Calculated properties

* monoclinic SnNaRbO3 (C2/c): DFT-r2SCAN E_above_hull 37 meV/atom, energy of cohesion 4.07 eV atom⁻¹, mass density 4.68 g/cm^3, heat of formation with spin-orbit effects included -1.801 eV atom⁻¹
* rhombohedral MoTiBa3O8 (R3m): DFT-r2SCAN E_above_hull 21 meV/atom, energy of cohesion 6.04 eV atom⁻¹, mass density 5.20 g/cm^3
* monoclinic ScCsH2As2O8 (P21/c): DFT-r2SCAN E_above_hull 0.0 meV/atom, energy of cohesion 4.62 eV atom⁻¹, mass density 3.89 g/cm^3
* Sr2BiInO6 (P21/c): DFT-r2SCAN E_above_hull 0.0 meV/atom, energy of cohesion 4.69 eV atom⁻¹, mass density 6.95 g/cm^3, heat of formation with spin-orbit effects included -2.107 eV atom⁻¹